DFT results

[PBEsol] tetragonal LuScCu2O2Te2 (space group P4mm): lowest ω_opt(Γ) (< 0 if imaginary) = 50.32 cm-1
[r2SCAN with hybrid band edges] film of a-Sn0.6Nb0.4O2.2 on 1L tungsten disulfide (remark: a learned potential made the glass; this method failed its lab check): electron injection barrier = -0.591 eV, hole injection barrier = 2.825 eV